Compound & Space group & Functional & Remark & Result \\
\hline
NaGaSSe & R3m & PBE+D3(BJ) & - & cell volume (hexagonal axes, Z = 3) 281.9 Å³ \\
SiGe3O8 & P1 & PET-OMat-S (machine-learned potential) & - & cell volume (12 atoms) 199.0 Å³ \\
NbCrMn & Imma & DFT (r2SCAN) & - & cell volume (12 atoms) 167.2 Å³ \\
TlAlPAs & P3m1 & RPBE & - & cell volume (4 atoms) 105.9 Å³ \\
YSi$_3$O & P$\bar{3}$m1 & DFT (r2SCAN) & - & cell volume 366.6 Å³; number of formula units Z 4; volume per atom 18.33 Å³ \\
LaPtSi$_3$ & Fmm2 & HISS & - & cell volume 361.1 Å³; number of atoms in the cell 20 \\
Zn$_6$S$_3$Se$_2$Te & P3m1 & SevenNet-l3i5+D3(BJ) (machine-learned potential) & - & cell volume (Z = 1) 264.1 Å³ \\
Co6AgCu & C2/m & hybrid DFT (HSE06) & doubtful: the cell isn't fully relaxed & cell volume (16 atoms) 207.1 Å³ \\
As$_2$S$_3$ & P6$_3$cm & r2SCAN+rVV10 & - & cell volume (10 atoms) 255.3 Å³ \\
InGa5N6 & P3m1 & PET-OMat-S (machine-learned potential) & - & cell volume 149.3 Å³; number of formula units Z 1 \\
W3TaSi8 & P4/mmm & PET-OMAD-S (machine-learned potential) & - & cell volume (Z = 1) 163.4 Å³; volume per atom 13.62 Å³ \\
CsNbCl6 & R-3m & WC & - & cell volume (hexagonal axes) 800.7 Å³; number of atoms in the cell 24; volume per atom 33.36 Å³ \\
PdNi & P$\bar{3}$m1 & MACE-MPA-0 (machine-learned potential) & - & cell volume (Z = 2) 53.52 Å³; volume per atom 13.38 Å³ \\
Mg$_2$ZnS$_2$Se & Cmc2$_1$ & DFT (LDA) & - & cell volume (Z = 4) 533.8 Å³ \\
Sr$_{15}$Cu$_{32}$MgO$_{32}$ & P$\bar{4}$m2 & B3LYP & - & cell volume 1222 Å³; number of formula units Z 1 \\
AuAgB₄C₄ & P2/m, No. 10 & DFT (PBE) & - & cell volume 118.0 Å³; number of formula units Z 1 \\